Computed values

## hexagonal TaSi2C3 (P6_3mc, hexagonal)
optB88-vdW results
unit-cell volume (12 atoms): 140.6 Å³

## Cr5Ge3 (Cc)
r²SCAN results
unit-cell volume: 474.2 Å³
number of atoms in the cell: 32
volume per atom: 14.82 Å³